Computed values

IrMo in P4/mmm (using the VIr cell parameters) was studied in optB88-vdW, where its lowest optical phonon at the zone centre (negative if imaginary) equals 166.6 cm⁻¹.
Cs3RbBr4 in Cmmm (+3% uniaxial strain along [001]) was studied in DFT-r2SCAN, where its lowest optical phonon at the zone centre (negative if imaginary) equals 22.75 cm⁻¹, its mean electronic relative permittivity equals 2.429 and its long-wavelength refractive index (mean over directions) equals 1.559.
YGe3 in Cmcm (-2% uniaxial strain along [010]) was studied in DFT-PBEsol, where its lowest optical phonon at the zone centre (negative if imaginary) equals 57.99 cm⁻¹.
Within DFT-r2SCAN, TaP in I41md (+1.6% (001) biaxial strain, out-of-plane dimension fixed) is found to have a lowest optical phonon at the zone centre (negative if imaginary) of 135.8 cm⁻¹.
InAl2Se3 in C2/m was studied in PET-OMat-S+D3(BJ) (machine-learned potential), where its lowest optical phonon at the zone centre (negative if imaginary) equals 46.75 cm⁻¹.
GePTe3 in R-3 (+3% (0001) biaxial strain, out-of-plane dimension fixed) was studied in vdW-DF3-opt2, where its lowest optical phonon at the zone centre (negative if imaginary) equals 46.21 cm⁻¹.
AlPd2La in R-3m was studied in DFT-HSE06, where its lowest optical phonon at the zone centre (negative if imaginary) equals 88.19 cm⁻¹.
Within MACE-MPA-0 (machine-learned potential), NbAlO4 in Cmmm (using the TiNbO4 cell parameters) is found to have a lowest optical phonon at the zone centre (negative if imaginary) of 60.50 cm⁻¹.